Simulation summary

r2SCAN + spin-orbit coupling run on CaSO4 [I41/amd] finished: magnitude of the valence-band spin splitting = 0.00 meV, valence-band spin-splitting coefficient α = 0.00 eV Å, conduction-electron spin splitting = 0.00 meV, k-linear conduction-band spin-splitting coefficient = 0.00 eV Å